Calculated properties

amorphous SiO2/largely crystalline HfO2 with an oxide layer of Sm
functional: r2SCAN with HSE06's opening
remark: a learned potential made the glass; 4f levels left out
calculated band gap Eg of the slab: 4.890 eV

amorphous SiO2/largely crystalline HfO2 with a layer of Th oxide at 10.9×10¹⁴ cations/cm²
functional: r2SCAN with HSE06's opening
remark: a learned potential made the glass; this method failed its lab check
calculated band gap Eg of the slab: 4.977 eV

amorphous SiO2/largely crystalline HfO2 with an oxide layer of 50% Ce and 50% Yb, at 3.6×10¹⁴ cations/cm²
functional: r2SCAN with HSE06's opening
remark: a learned potential made the glass; this method failed its lab check; 4f levels left out
calculated band gap Eg of the slab: 2.790 eV